When Nb on Ti's site in NaCuTiS3 (space group Pnma) is calculated with r²SCAN with HSE06 band edges, the ZPL position for hole capture by a center of charge 0 is 0.54 eV, the d_FC (hole capture, initial charge state 0) is 0.21 eV, the emission peak energy for radiative hole capture in charge state 0 is 0.33 eV and the PL FWHM (300 K, hole capture, initial charge 0) is 0.24 eV.

We ran r2SCAN on Pd8SbSe2 (space group C2/m) and found that its Im ε_inter at ħω = 0.5 eV is 87, its Im ε_inter at ħω = 0.75 eV is 61, its Im ε_inter at ħω = 1 eV is 55, its Im ε_inter at ħω = 1.25 eV is 39, its Im ε_inter at ħω = 1.5 eV is 27 and its Im ε_inter at ħω = 2 eV is 15.

We ran r²SCAN with HSE06 band edges on Ge vacancy in ternary skutterudite Rh2Ge3Se3 (space group R-3) (site 18f at 0.01 0.17 0.84, in the growth that favours it most) (remark: further charges may be stable) and found that its ΔE_f(q = +1) with the Fermi energy at the VBM is 3.02 eV, its ΔE_f(q = 0) with the Fermi energy at the VBM is 2.34 eV, its ΔE_f(q = -1) with the Fermi energy at the VBM is 2.36 eV and its ΔE_f(q = -2) with the Fermi energy at the VBM is 2.69 eV.

When chalcopyrite LiAlTe2 is calculated with r²SCANh, the calculated E_g (direct) is 3.25 eV, the calculated band gap with SOC is 3.03 eV, the theoretical density is 4.00 g cm⁻³ and the energy relative to competing phases is -59 meV atom⁻¹.

When Sr2LaF7 (space group P3m1) is calculated with r2SCAN, the C11 is 140 GPa, the C12 is 97.3 GPa, the C13 is 49.0 GPa, the C33 is 133 GPa, the C44 is 36.0 GPa and the C14 is -9.4 GPa.

We ran r²SCAN-L on In3GaSe4 (space group R3m) (remark: doubtful: it includes the strain energy of another functional's geometry) and found that its formation energy from the elements is -0.6 eV/atom.

We ran BEEF-vdW on Co2IrNi3Ga2 (space group P-4m2) and found that its DOS near E_F (about ±0.2 eV) is 0.781 states/eV per atom, its spin polarization near E_F is -49.52 % and its max. atomic spin moment m_s is 1.536 μ_B.

When Sr3Ag2Sb3 (space group Cmcm) is calculated with r²SCAN+rVV10, the strontium 4d density of states at the Fermi energy per eV per strontium atom is 0.18, the silver 4d density of states at the Fermi energy per eV per silver atom is 0.059, the antimony 5s density of states at the Fermi energy per eV per antimony atom is 0.026 and the antimony 5p density of states at the Fermi energy per eV per antimony atom is 0.43.

When the (101) surface of Li2CuO2 (space group Immm) (ending in half a plane of Cu over Li, from the bulk band edges) is calculated with r2SCAN, the E_vac − E_VBM is 4.8 eV.

When cubic BaO(100)/rhombohedral CaCN2(01-12) is calculated with r²SCAN+rVV10 with HSE06 band edges, the valence band offset ΔE_v (positive if lower in the substrate) is 0.714 eV and the conduction band offset ΔE_c (positive if lower in the substrate) is -0.914 eV.

When C13H8BrNOS (space group P21) is calculated with r²SCAN+rVV10, the n-type DOS effective mass is 12 mₑ, the electron effective density of states (Nc) at 300 K is 1.1e+21 cm^-3, the energy separation between the two lowest conduction bands is 0.00 eV, the hole effective mass m_p* is 9.4 mₑ, the valence band DOS mass is 10 mₑ and the valence-band effective DOS at 300 K is 8.3e+20 cm^-3.

Experimentally, NaCu2H3S2O10 (C2/m) has a refractive index of 1.655 (natrochalcite, at 589 nm). We ran r²SCAN shifted to the HSE06 gap on natrochalcite (NaCu2H3S2O10) and found that its index of refraction at 589 nm for light polarized 25° from the c-axis is 1.63, its n (E ∥ b, λ = 589 nm) is 1.67 and its refractive index at 589 nm in a direction 54° from the a axis is 1.76.

In experiments on Fe3Ge (Pm-3m), the saturation moment per atom is 1.65 μB (cubic). We ran r2SCAN on Fe3Ge (space group Pm-3m) and found that its volume magnetization μ_0M is 1.85 T and its spin polarization at the Fermi level is 19 %.

We ran vdW-DF3-opt1 on a 2D form of Ga4SeS3 (space group C2/m) (2L) and found that its E_vac − E_VBM is 5.9 eV.

When Cu2MgGeTe4 (space group I-42m) is calculated with r²SCAN+rVV10, the formation energy from the elements is -0.3 eV/atom.

When ErScS3 (space group Pnma) is calculated with r2SCAN (remark: 4f levels left out), the first-order pressure coefficient of the electronic gap is -30.0 meV/GPa, the calculated volume deformation potential of the band gap a_V is 2.38 eV, the calculated derivative of the smallest direct gap with respect to ln V is 1.07 eV and the bulk modulus −V(∂P/∂V) is 79.3 GPa.